BiCl3 (bismuth trichloride) in Pnma, orthorhombic, spin-restricted by r2SCAN -> formation enthalpy -1.1 eV/atom [experiment: BiCl3 (phase not stated): formation enthalpy -379.1 kJ/mol (298 K)]
GdCdSn in P63/mmc, hexagonal by r2SCAN -> formation enthalpy -0.6 eV/atom
Y4Ir7Si6 in Im-3m, cubic by PET-OMAD-S (machine-learned potential) -> formation enthalpy -1.1 eV/atom
MgZr4Co2In4 in P2/m by r2SCAN -> formation enthalpy -0.3 eV/atom